First-principles data

| crystal | space group | system | functional | remark | ΔEf [eV/atom] | experiment |
|---|---|---|---|---|---|---|
| tetragonal Co8Fe | No. 139 | - | r2SCAN+rVV10 | - | -0.05 | - |
| trigonal SnPb5S6 | No. 164 | - | HSE06 hybrid DFT | - | -0.53 | - |
| RbAg2SnCl8 | P-1 | - | r2SCAN+rVV10 | - | -1.12 | - |
| orthorhombic BiCs2Sb2 | No. 69 | - | r2SCAN+rVV10 | - | -0.47 | - |
| β-Ga2O3 | No. 12 | - | HSE06+D3 | - | -2.02 | formation enthalpy -1083.5 kJ/mol (298 K) |
| K4V2S7 | C2/m | - | r2SCAN+rVV10 | - | -1.23 | - |
| Co4Ni4As3P | I4mm | - | MACE-MPA-0 (machine-learned potential) | - | -0.29 | - |
| tetragonal In3TiZr12 | No. 123 | - | r2SCAN meta-GGA | - | -0.20 | - |
| orthorhombic TaTi2Si3 | No. 47 | - | DFT (PBEsol) | - | -0.47 | - |
| tetragonal Pd4MgLa2P3 | No. 115 | - | r2SCAN meta-GGA | - | -1.04 | - |
| Fe3C-type Pd3Si | - | - | r2SCAN meta-GGA | - | -0.61 | formation enthalpy -252.3 kJ/mol |
| trigonal V2MnO6 | No. 162 | - | r2SCAN+U | - | -2.26 | V2MnO6 (C2/m): formation enthalpy -477.9 kcal/mol (powder, 298.15 K, from the elements, solution calorimetry) |
| monoclinic GaAgTe3 | No. 15 | - | r2SCAN+rVV10 | - | -0.15 | - |
| rhombohedral In3Ca4 | No. 148 | - | r2SCAN meta-GGA | - | -0.51 | - |
| MgIn2SiO6 | R-3 | - | SevenNet-l3i5+D3(BJ) (machine-learned potential) | - | -2.15 | - |
| monoclinic In3PdMg6 | No. 11 | - | r2SCAN+rVV10 | - | -0.22 | - |
| V3AuC | Pm-3m | - | r2SCAN meta-GGA | - | -0.38 | - |
| orthorhombic CuRu4Ta3 | No. 47 | - | r2SCAN meta-GGA | - | -0.35 | - |
| monoclinic Ir4Ta2ScYSb4 | No. 6 | SL with (m, n) = (1, 1) | PET-MAD-S 1.6 (machine-learned potential) | - | -0.83 | - |
| tetragonal Cu2AuAsSe4 | No. 111 | - | PET-OMAD-S (machine-learned potential) | - | 0.03 | - |
| monoclinic Ti4Zr2C3S3 | No. 15 | - | r2SCAN meta-GGA | - | -1.43 | - |
| tetragonal SnVZr | No. 139 | - | DFT-LDA | doubtful: it includes the strain energy of another functional's geometry | -0.30 | - |
| cubic RhCa4 | No. 221 | - | r2SCAN meta-GGA | - | -0.20 | - |
| orthorhombic Ga5As4P | No. 44 | - | DFT (PBEsol) | - | -0.33 | - |
| triclinic ZnYbTlCl7 | No. 2 | - | r2SCAN meta-GGA | - | -1.64 | - |
| rhombohedral Be2CeKH8 | No. 166 | - | r2SCAN meta-GGA | - | -0.40 | - |
| MoNbAs3 | C2/m | - | DFT (PBEsol) | - | -0.38 | - |
| Nb4CN | Cmmm | - | MS1 | - | -0.63 | - |
| rhombohedral PuThS2 | No. 166 | - | r2SCAN meta-GGA | - | -2.11 | - |
| PuS3 | P21/m | - | r2SCAN+rVV10 | - | -1.39 | - |
| tetragonal GeSi2O6 | No. 136 | - | r2SCAN meta-GGA | - | -2.51 | - |
| MgIn2Se2Te2 | C2 | - | DFT-LDA | doubtful: it includes the strain energy of another functional's geometry | -0.55 | - |